Computed values

Calculations on Sb$_{2}$TeS$_{2}$ (R3m, no. 160) with r²SCAN+rVV10 shifted to the HSE06 gap yield a computed absorption onset relative to the band gap of 0.01 eV, a lowest photon energy with direct absorption coefficient α$_{dir}$ ≥ 10 μm⁻¹ of 1.34 eV, a linear absorption coefficient (direct transitions, 589 nm) of 53 per μm and an ideal PCE at 0.5 μm absorber thickness (direct transitions only) of 31.7 %.
With HSE06, we obtain for the (11-20) surface of SrYPt2P2 (P-3m1) (6.1 Å film) a work function φ of 4.09 eV.
Calculations on Ba4Bi3 (I-43d) with r2SCAN yield an energy below which phonons contribute half of the electrical resistivity at 77 K of 6.4 meV.
With r2SCAN, we obtain for Sr$_{2}$InAlS$_{5}$ (Cmc2$_{1}$, no. 36) an electric field gradient (EFG) V$_{zz}$ at indium nuclei of 3.45 ×10²¹ V/m², an asymmetry parameter of the electric field gradient at In of 0.10, a magnitude of the In quadrupole coupling constant of 64.4 MHz, an In NQR frequency ν$_{NQR}$ (highest line) of 10.7 MHz, an electric field gradient (EFG) V$_{zz}$ at aluminum nuclei of -1.28 ×10²¹ V/m² and an asymmetry parameter of the electric field gradient at Al of 0.79.
Calculations on Pd$_{4}$Au$_{7}$ (P$\bar{1}$, no. 2) with SevenNet-l3i5 (machine-learned potential) (remark: without LO-TO splitting) yield a highest-frequency Γ mode without LO–TO splitting of 139 1/cm.
Calculations on TaN(10$\bar{1}$1) [P$\bar{6}$m2]/La$_{2}$O$_{3}$(110) [Ia$\bar{3}$] with r²SCAN+rVV10 (remark: this method failed a lab check: work of separation) yield a work of separation of 2.82 J/m^2.
With r2SCAN, we obtain for Sr4Rh9Ga5 (R-3m) a ρλ along the worst axis of 25.2 ×10⁻¹⁶ Ω m².
Calculations on Tl$_{2}$PdHgF$_{6}$ (C2/m, no. 12) with mBEEF yield an electron effective mass m* of 1.58 m_0.
Calculations on NbFe8Al3 (P3m1) with r2SCAN yield a Nb-4d N(E$_{F}$) per eV per Nb atom of 0.62, a Fe-3d N(E$_{F}$) per eV per Fe atom of 0.58 and an Al-3p N(E$_{F}$) per eV per Al atom of 0.22.
Calculations on CuPt-type PdAg with r2SCAN yield a ρλ along the worst axis of 14.2 ×10⁻¹⁶ Ω m².
With r²SCAN+U, we obtain for KZrVF$_{7}$ (Pnna, no. 52) a ΔH$_{f}$ of -3.59 eV per atom.
Calculations on Cs$_{2}$Li$_{2}$TiO$_{4}$ (P$\bar{1}$, no. 2) with r2SCAN yield an electron Fröhlich coupling constant of 3.70, a polaron binding energy E$_{pol}$ (electron) of 144 meV, a polaron-renormalized electron effective mass of 1.6 m_0, a hole Fröhlich coupling constant of 11.3 and an effective LO phonon energy ħω_LO of 37 meV.